Computed values

## C14H11NO2 (P-1)
HSE results
theoretical lowest direct bandgap: 3.50 eV
theoretical energy gap including spin-orbit interaction: 3.43 eV

## zinc manganese selenide Zn4MnSe5 (R3m)
HSE results
theoretical lowest direct bandgap: 2.49 eV

## K-In-Bi compound K3InBi2 (Ibam)
HSE results
theoretical lowest direct bandgap: 0.74 eV
theoretical energy gap including spin-orbit interaction: 0.15 eV
theoretical direct band gap with SOC: 0.15 eV

## cesium thallium tin selenide CsTlSnSe3 (C2/m)
HSE results
theoretical lowest direct bandgap: 2.44 eV
theoretical energy gap including spin-orbit interaction: 2.16 eV
theoretical direct band gap with SOC: 2.38 eV